## cubic Rb2KAlCl6 [Fm-3m, #225]
r²SCAN+rVV10 results
cell volume: 1132 Å³
number of formula units Z: 4

## NiAl3 [C2/m]
HSE06 hybrid DFT results
remark: doubtful: it relaxed to a cell whose proportions differ from the given one's by over 8%
unit-cell volume (8 atoms): 112.9 Å³

## Sc4Ni2PdIn [R-3m]
r2SCAN meta-GGA results
unit cell volume (hexagonal axes): 429.8 Å³
number of atoms in the cell: 24

## weberite-type Sm3NbO7 [C2221, #20]
r2SCAN meta-GGA results
unit cell volume (Z = 4): 622.2 Å³
volume per atom: 14.14 Å³

## tetragonal CoPt4Ni3 [I4/mmm, #139]
EAM (force field) results
unit cell volume (16 atoms): 202.9 Å³

## tetragonal MgIn2S4 [P-42m, #111]
r2SCAN meta-GGA results
unit cell volume: 177.2 Å³
number of atoms in the cell: 7
volume per atom: 25.32 Å³

## trigonal Ga2AlP3 [P3m1, #156]
MACE-MPA-0+D3(BJ) (machine-learned potential) results
volume of the unit cell (Z = 2): 242.5 Å³

## monoclinic LiSnBr3 [P21/m, #11]
r²SCAN+rVV10 results
volume of the unit cell (10 atoms): 302.6 Å³

## tetragonal CuGeAs2 [I-42d, #122]
r2SCAN meta-GGA results
conventional cell volume: 340.0 Å³
number of atoms in the cell: 16

## orthorhombic ordered Mg0.4Cd0.2Zn0.4Se [Imm2, #44]
r2SCAN meta-GGA results
conventional cell volume: 505.7 Å³
number of atoms in the cell: 20
volume per atom: 25.29 Å³

## tetragonal TaNi6Ga [P4/mmm, #123]
MACE-MPA-0 (machine-learned potential) results
unit cell volume (Z = 1): 95.22 Å³

## Ba2CoZnO2S2 [P3m1]
GGA-PBEsol results
volume of the conventional unit cell: 161.8 Å³
number of formula units Z: 1

## HfAg3 [Pm-3m]
r2SCAN meta-GGA results
unit cell volume (4 atoms): 74.10 Å³

## orthorhombic ordered Si0.5Ge0.5 [Pmm2, #25]
DFT-LDA results
unit-cell volume: 247.3 Å³
number of atoms in the cell: 12
volume per atom: 20.61 Å³

## monoclinic K2SiO3 [P21/c, #14]
SCAN results
unit cell volume: 1187 Å³
number of atoms in the cell: 72
volume per atom: 16.49 Å³

## rhombohedral Nb2VN3 [R32, #155]
GGA-PBEsol results
conventional cell volume (hexagonal axes): 179.1 Å³
number of atoms in the cell: 18